Computed values

hybrid DFT (HSE06) run on amorphous O60Sr20Ti20, Ga replacing Ti (Ga_Ti) (remark: this method failed its lab check; a learned potential made the glass; the carrier often lies away from the defect) finished: standard deviation over sites of the transition level above valence band (-1/-2) = 0.12 eV, standard deviation over sites of the transition level above valence band (-2/-3) = 0.36 eV